Crystal	Space group	Theory	Result
BaHf4N6	Cmcm	r2SCAN+rVV10	unit cell volume (Z = 4) 590.9 Å³
Ba$_{2}$O$_{9}$SnSrZr$_{2}$	P3m1	PET-OMat-S+D3(BJ) (machine-learned potential)	unit cell volume 217.8 Å³; number of atoms in the cell 15
CaGaSb2	Pmc21	DFT (r2SCAN)	unit cell volume (72 atoms) 2114 Å³
HfMo$_{5}$Ta$_{4}$	P4/mmm	DFT (r2SCAN)	unit cell volume 169.2 Å³; number of formula units Z 1
Au$_{2}$Zn$_{3}$	Cmcm	DFT (r2SCAN)	unit cell volume 306.6 Å³; number of atoms in the cell 20
GeLiMgPd	F$\bar{4}$3m	DFT (r2SCAN)	unit cell volume 240.5 Å³; number of formula units Z 4; volume per atom 15.03 Å³
Br$_{6}$CrIn$_{2}$Sn	P$\bar{1}$	r2SCAN+U+rVV10	unit cell volume 624.4 Å³; number of formula units Z 2
Ba$_{2}$GeSi	Amm2	DFT (PBEsol)	unit cell volume (8 atoms) 246.2 Å³; volume per atom 30.78 Å³